DFT results

At the PET-OMat-S (machine-learned potential) level, AuAg₃ in R3̄m, rhombohedral shows a volume of the conventional unit cell (hexagonal axes) of 214.1 Å³ and a number of atoms in the cell of 12.
At the PBEsol level, Rb₄Au₅ in R3̄m, rhombohedral shows a volume of the conventional unit cell (hexagonal axes) of 1708 Å³ and a number of atoms in the cell of 54.
At the LDA level, InSnP in F4̄3m, cubic shows a volume of the conventional unit cell (Z = 4) of 314.1 Å³.
At the MACE-MPA-0 (machine-learned potential) level, YSc₂GaN₄ in P4mm, tetragonal shows a volume of the conventional unit cell of 98.57 Å³, a number of formula units Z of 1 and a volume per atom of 12.32 Å³.
At the r2SCAN level, Pu₂Hg₃Bi₃ in Pmmm, orthorhombic shows a volume of the conventional unit cell of 218.7 Å³ and a number of formula units Z of 1.
According to r2SCAN, NbGeO₄ in I4̄, tetragonal has a volume of the conventional unit cell of 259.4 Å³ and a number of formula units Z of 2.
At the LDA level, Sn₂GeSi₃N₈ in Pm, monoclinic shows a volume of the conventional unit cell (14 atoms) of 173.0 Å³.
According to r2SCAN, Ba3PbBi4O12 in R-3 has a volume of the conventional unit cell (hexagonal axes) of 1974 Å³ and a number of atoms in the cell of 120.
According to PBE+U, Na5Ni9O16 in P2/m has a volume of the conventional unit cell (30 atoms) of 311.1 Å³.
At the r2SCAN level, Cu₃SbS₂Te₂ in Cmm2, orthorhombic shows a volume of the conventional unit cell (Z = 2) of 370.6 Å³.
At the PET-MAD-S 1.6 (machine-learned potential) level, LiNaAg₂I₄ in I4̄2m, tetragonal shows a volume of the conventional unit cell (16 atoms) of 584.0 Å³.
According to PBEsol, hcp Rh in P6₃/mmc, hexagonal has a volume of the conventional unit cell of 27.17 Å³, a number of atoms in the cell of 2 and a volume per atom of 13.59 Å³.
According to LDA, Mo₂SeTe₃ in P6̄m2, hexagonal has a volume of the conventional unit cell of 275.3 Å³ and a number of formula units Z of 2.
At the PBE level, BaSrH₃NSe₆ in P6̄2c, hexagonal shows a volume of the conventional unit cell of 571.2 Å³, a number of atoms in the cell of 24 and a volume per atom of 23.80 Å³.
According to r2SCAN+rVV10, Ta₇Mo in Cmmm, orthorhombic has a volume of the conventional unit cell of 280.7 Å³ and a number of formula units Z of 2.
At the HSE06 level, BaNb₂O₄ in Pbcm, orthorhombic shows a volume of the conventional unit cell of 395.1 Å³ and a number of atoms in the cell of 28.
According to r2SCAN+U, RbCrHfF₇ in C2/m, monoclinic has a volume of the conventional unit cell (Z = 4) of 599.2 Å³.
According to r2SCAN+rVV10, ZrBe₂C₂ in P3̄m1, trigonal has a volume of the conventional unit cell (5 atoms) of 47.00 Å³.
At the r2SCAN level, Y6Fe7Al5 in R-3m shows a volume of the conventional unit cell (hexagonal axes, 54 atoms) of 987.7 Å³.
At the r2SCAN level, Sc₅SnTe₅ in C2/m, monoclinic shows a volume of the conventional unit cell (Z = 2) of 606.1 Å³ and a volume per atom of 27.55 Å³.
At the r2SCAN level, ZrIr₂ in I4₁/amd, tetragonal shows a volume of the conventional unit cell of 388.8 Å³ and a number of formula units Z of 8.
According to PET-OMat-S (machine-learned potential), Sb₂WO₆ in C2/m, monoclinic has a volume of the conventional unit cell (Z = 4) of 524.5 Å³.
According to PBEsol, SrCaPb₂O₆ in I4̄2m, tetragonal has a volume of the conventional unit cell of 287.4 Å³ and a number of formula units Z of 2.
According to MACE-MPA-0 (machine-learned potential), Y₄BiSbS₄ in P4/mmm, tetragonal has a volume of the conventional unit cell of 274.9 Å³ and a number of atoms in the cell of 10.
At the optPBE-vdW level, Ce₃SnO₈ in Pm3̄m, cubic shows a volume of the conventional unit cell of 159.3 Å³ and a number of atoms in the cell of 12.
At the r2SCAN level, Ba₄Ca₂NdAgHf₈O₂₄ in Pmm2, orthorhombic shows a volume of the conventional unit cell (Z = 1) of 551.6 Å³.
According to r2SCAN, NiHfAs₂ in P4/nmm, tetragonal has a volume of the conventional unit cell (8 atoms) of 127.6 Å³ and a volume per atom of 15.95 Å³.
According to PET-OMat-S (machine-learned potential), B₂AsSb in R3m, rhombohedral has a volume of the conventional unit cell (hexagonal axes) of 194.6 Å³ and a number of formula units Z of 3.
At the r2SCAN level, Lu6YOs3 in P63mc shows a volume of the conventional unit cell of 475.0 Å³ and a number of formula units Z of 2.
According to PET-OMat-S+D3(BJ) (machine-learned potential), In₄Sb₄SeSTe₁₀ in P1, triclinic has a volume of the conventional unit cell (20 atoms) of 593.6 Å³ and a volume per atom of 29.68 Å³.
At the r2SCAN level, Zn₃Al₂SeS₅ in R3, rhombohedral shows a volume of the conventional unit cell (hexagonal axes) of 701.2 Å³, a number of atoms in the cell of 33 and a volume per atom of 21.25 Å³.
At the LAK level, Hf2Sn2O in P4/mmm shows a volume of the conventional unit cell (Z = 1) of 100.6 Å³ and a volume per atom of 20.13 Å³.